First-principles data

Formula  Space group  Theory  Total magnetic moment per atom [Bohr magnetons per atom]
MoCr4GaSi2  I4/mcm  r2SCAN  0.09
Mg2ZnP2  P3m1  HSEsol  0.00
FeBa2O3Br  P4/nmm, no. 129  r²SCAN+U  0.00
Al2GdSi2C4  P-3m1, no. 164  r2SCAN  0.00
MnCoSe2  P-3m1, no. 164  r²SCAN+rVV10  0.50
YAgCs2Br6  Fm-3m, no. 225  HSE06  0.00
Rb2AgCuF6  Fm-3m  HSE06  0.00
Ru2LaAs2  I4/mmm, no. 139  r2SCAN  0.00
chalcopyrite LiGaTe2  I-42d  r2SCAN  0.00
Fe3LiO4  P-1, no. 2  r²SCAN+U  0.62
SnPtSc  Pnma, no. 62  r2SCAN  0.00
Cr2Mn2Mg3Se7  C2/m, no. 12  r²SCAN+rVV10  0.00